DFT results

Q: What does rVV10 give for ordered SnS$_{1.25}$Se$_{0.75}$ [Pm, No. 6]?
A: The unit cell volume is 299.1 Å³, the number of atoms in the cell is 12 and the volume per atom is 24.92 Å³.

Q: What does rigid-ion Morse (force field) give for alpha-quartz silicon(IV) oxide?
A: The unit cell volume is 114.1 Å³, the number of atoms in the cell is 9 and the volume per atom is 12.68 Å³.

Task: estimate the r2SCAN+U result for the sodium nickel oxide Na$_3$NiO$_3$ [P$\bar{1}$, No. 2].
Answer: cell volume (14 atoms) 188.4 Å³

Q: What does r2SCAN give for ZrP2 [Pnma]?
A: The unit-cell volume (12 atoms) is 202.1 Å³.

Task: estimate the mBEEF result for NbW3 [P4/mmm].
Answer: unit cell volume 63.33 Å³ and number of atoms in the cell 4

Q: What does MACE-MPA-0 (machine-learned potential) give for the W-Co-Pt compound WCoPt$_2$ [I4/mmm, No. 139]?
A: The unit cell volume (8 atoms) is 115.6 Å³.

Q: What does PBE give for ScTiTaB6 [P-6m2]?
A: The cell volume V is 82.35 Å³ and the number of formula units Z is 1.

Task: estimate the PBE result for Ni2Si5 [P4/mmm].
Answer: unit cell volume (Z = 2) 194.1 Å³

Q: What does BEEF-vdW give for hcp gold?
A: The volume of the conventional unit cell (2 atoms) is 37.38 Å³.

Task: estimate the r2SCAN result for B$_3$N$_2$Sb [P3m1, No. 156].
Answer: cell volume 61.70 Å³ and number of formula units Z 1

Task: estimate the Stillinger-Weber (force field) result for Zn$_4$SSe$_2$Te [I$\bar{4}$2m, No. 121].
Answer: volume of the conventional unit cell 376.4 Å³ and number of formula units Z 2

Q: What does r2SCAN+D3(BJ) give for TaPt2Se4STe [Cm]?
A: The cell volume V is 398.5 Å³ and the number of atoms in the cell is 18.